## Ga2MnS4 (space group C2/c, monoclinic)
r²SCAN results
distance to the convex hull: 14 meV per atom
E_coh per atom: 3.87 eV atom⁻¹
mass density: 3.65 g/cm3
experiment: density = 3.6 g/cm³ (α, X-ray density)

## Rb4PbGe3Br12 (space group Im-3m)
r2SCAN+rVV10 results
distance to the convex hull: 51 meV per atom
E_coh per atom: 3.03 eV atom⁻¹
mass density: 4.16 g/cm3
SOC-corrected formation energy: -1.193 eV atom⁻¹

## Ac4O4Se4Ti (space group C2/m, monoclinic)
r²SCAN results
distance to the convex hull: 41 meV per atom
E_coh per atom: 6.06 eV atom⁻¹
mass density: 7.06 g/cm3
SOC-corrected formation energy: -2.964 eV atom⁻¹

## Mo2NiRe2S8 (space group Imm2, orthorhombic)
r²SCAN results
distance to the convex hull: 23 meV per atom
E_coh per atom: 4.95 eV atom⁻¹
mass density: 6.54 g/cm3
SOC-corrected formation energy: -0.736 eV atom⁻¹

## Li2Na3O6Tc (space group C2/m, monoclinic)
r²SCAN results
distance to the convex hull: 12 meV per atom
E_coh per atom: 4.30 eV atom⁻¹
mass density: 3.73 g/cm3

## CaCoO4Sn (space group Imma, orthorhombic)
r2SCAN+U results
distance to the convex hull: 57 meV per atom
mass density: 5.07 g/cm3
SOC-corrected formation energy: -2.141 eV atom⁻¹

## RbSbSnTe3 (space group P2_1/m, monoclinic)
r2SCAN+rVV10 results
distance to the convex hull: 12 meV per atom
E_coh per atom: 2.93 eV atom⁻¹
mass density: 5.18 g/cm3
SOC-corrected formation energy: -0.488 eV atom⁻¹

## Ba2InNpS6 (space group P21/c)
r2SCAN+rVV10 results
distance to the convex hull: 65 meV per atom
E_coh per atom: 4.79 eV atom⁻¹
mass density: 5.23 g/cm3
SOC-corrected formation energy: -1.749 eV atom⁻¹